DFT results

[MACE-MPA-0 (machine-learned potential)] monoclinic Ti4Mo (space group P21/m, No. 11): unit-cell volume = 165.6 Å³, number of formula units Z = 2
[PET-OMat-S (machine-learned potential)] trigonal ordered In0.5Ga0.5P (space group P3m1, No. 156): unit-cell volume = 94.59 Å³, number of atoms in the cell = 4
[r2SCAN+D3(BJ)] tetragonal YCu2As2Te2O4 (space group I4/mmm, No. 139): unit-cell volume (22 atoms) = 353.0 Å³
[r2SCAN] TiAgZn (space group P-6m2): unit-cell volume = 47.57 Å³, number of formula units Z = 1
[r2SCAN] rhombohedral AgInSn (space group R3m, No. 160): unit-cell volume (hexagonal axes, Z = 3) = 212.9 Å³
[r2SCAN+rVV10] tetragonal NdRu2Ir2B4 (space group I41cd, No. 110): unit-cell volume = 856.8 Å³, number of atoms in the cell = 72
[r2SCAN] tetragonal SrSeO4 (space group I41/amd, No. 141): unit-cell volume = 372.0 Å³, number of formula units Z = 4, volume per atom = 15.50 Å³
[PET-MAD-S 1.6 (machine-learned potential)] trigonal Ca3Zn5S7Se (space group P3m1, No. 156): unit-cell volume = 381.5 Å³, number of formula units Z = 1
[PET-MAD-S 1.6 (machine-learned potential)] Al3NPSb (space group P3m1): unit-cell volume = 115.5 Å³, number of atoms in the cell = 6
[r2SCAN] inverse spinel MgGa2O4 (space group Imma, No. 74): unit-cell volume = 282.6 Å³, number of formula units Z = 4
[r2SCAN+U] cubic LaCo3Cr4O12 (space group Im-3, No. 204): unit-cell volume (Z = 2) = 396.8 Å³
[r2SCAN] hexagonal Zr5PdBi3 (space group P63/mcm, No. 193): unit-cell volume = 401.6 Å³, number of atoms in the cell = 18
[MACE-MPA-0+D3(BJ) (machine-learned potential)] monoclinic Zn2ScAl3O8 (space group Cm, No. 8): unit-cell volume (Z = 2) = 290.5 Å³, volume per atom = 10.38 Å³
[SevenNet-0 (machine-learned potential)] trigonal ScTiTaO6 (space group P-31c, No. 163): unit-cell volume = 209.7 Å³, number of atoms in the cell = 18
[r2SCAN+D3(BJ)] monoclinic TiSn4Se10 (space group C2/m, No. 12): unit-cell volume = 767.4 Å³, number of atoms in the cell = 30
[MACE-MPA-0 (machine-learned potential)] rhombohedral CdHfO3 (space group R-3, No. 148): unit-cell volume (hexagonal axes, 30 atoms) = 406.0 Å³
[rVV10] orthorhombic GeSe: unit-cell volume (8 atoms) = 200.5 Å³, volume per atom = 25.06 Å³
[r2SCAN] rhombohedral Ga2TeS (space group R-3m, No. 166): unit-cell volume (hexagonal axes) = 257.3 Å³, number of formula units Z = 3, volume per atom = 21.44 Å³
[r2SCAN] BaCa2Y6O12 (space group P-6): unit-cell volume = 304.9 Å³, number of formula units Z = 1
[r2SCAN] rhombohedral VPt2Al4 (space group R-3m, No. 166) (remark: not the ground state): unit-cell volume (hexagonal axes, 21 atoms) = 324.6 Å³
[LDA] Sn7C (space group Pmm2): unit-cell volume (8 atoms) = 220.9 Å³
[RPBE] cubic CeB6 (space group Pm-3m, No. 221): unit-cell volume (Z = 1) = 71.33 Å³
[r2SCAN] tetragonal Ta2OsHg (space group P4/nmm, No. 129): unit-cell volume = 142.2 Å³, number of formula units Z = 2
[r2SCAN] monoclinic K2Ti2O5 (space group C2/m, No. 12): unit-cell volume = 280.4 Å³, number of formula units Z = 2